Computed values

Rb2AgBrCl3 [Amm2] / hybrid DFT (HSE06) / max. abs. magnetic moment per Ag atom (within atomic spheres) 0.36 μB / max. abs. magnetic moment per Br atom (within atomic spheres) 0.15 μB / max. abs. magnetic moment per Cl atom (within atomic spheres) 0.12 μB
TaSn2 [Fddd], T/K = 300 / DFT (r2SCAN) / size of cubic forces relative to harmonic forces in per cent for classical thermal motion 15 / four-phonon scattering as a percentage of all scattering of heat-carrying phonons 11 / coherences' conductivity κ_C as a percentage of total lattice thermal conductivity 9
AsPO4 [Cmcm] / DFT (PBEsol) (remark: doubtful: two programs disagree under PBEsol) / lowest zone-center optical phonon frequency (negative if imaginary) -33.81 cm^-1
BaNiAuGa2 [P4/nmm] / DFT (r2SCAN) / occupation n_4s per Ga atom 1.4 / normalized first moment of the occupied Ga 4s projected density of states about E_F -6.16 eV / occupation n_4p per Ga atom 2.4 / normalized first moment of the occupied Ga 4p projected density of states about E_F -2.74 eV
ZrInSi2 [P4/mmm], on the lattice of ZrInAl2 / DFT-LDA (remark: doubtful) / ⟨v_F⟩ 6.199 10⁵ m/s
C49-TiSi2/Si(111), with B segregation / DFT (r2SCAN) / interfacial energy σ 1.35 J/m2
Ti6MnP2 [P-62m] / DFT (r2SCAN) / volume-normalized absorption cross section of a small nanosphere in water (400–700 nm) 14 μm²/μm³ / volume-normalized absorption cross section of a small nanosphere in water (700–1350 nm) 3.8 μm²/μm³
Cs2RbTeF [Imma] / DFT (r2SCAN) / magnetic moment 0.00 μB/atom
Sc4AuGeC2 [P-6m2] / DFT (r2SCAN) / mean Sc Bader volume 10.4 Å^3 / mean Au Bader volume 27.9 Å^3 / mean Ge Bader volume 28.6 Å^3 / mean C Bader volume 17.7 Å^3
BaCu(TeO3)2 [C2/c] / r2SCAN+U / average net Bader charge per Ba atom 1.70 e / average net Bader charge per Cu atom 1.14 e / average net Bader charge per Te atom 2.27 e / average net Bader charge per O atom -1.23 e
CsAgO [I4/mmm], point defect H_i / DD-RSH-CAM / (0/+1) level relative to the valence band maximum 3.48 eV / (0/+1) level's depth below the conduction band minimum 0.83 eV / (-1/0) level relative to the valence band maximum 3.80 eV / (-1/0) level's depth below the conduction band minimum 0.51 eV
Sc2HfAu6 [I4/mmm] / DFT (PBEsol) / E_form -0.79 eV atom⁻¹
SiSe2(010) [Ibam] on Ba2ZrO4(001) [I4/mmm] / r2SCAN+rVV10 / work per unit area to separate the interface into two free surfaces 0.267 J/m2 / closest atomic contact across the interface 3.13 angstrom / interface dipole (ID) 0.539 eV
HoAuAl [Pnma] / DFT (r2SCAN) / electric field gradient V_zz at Al 1.74 ×10²¹ V/m² / electric field gradient asymmetry η at the aluminum nucleus 0.23 / absolute value of the nuclear quadrupole coupling constant of aluminum 6.15 MHz / highest ν_NQR(Al) 1.83 MHz
ZrIn2Al [I-4m2] / DFT (r2SCAN) / electric field gradient V_zz at Zr -3.13 ×10²¹ V/m² / electric field gradient asymmetry η at the zirconium nucleus 0.00 / absolute value of the nuclear quadrupole coupling constant of zirconium 13.3 MHz / highest ν_NQR(Zr) 4.00 MHz / electric field gradient V_zz at Al -1.17 ×10²¹ V/m² / electric field gradient asymmetry η at the aluminum nucleus 0.00
In2Ga2S2TeSe [Pm] / DFT (PBEsol) (remark: doubtful) / average high-frequency dielectric constant 12.48 / polarization-averaged long-wavelength refractive index 3.533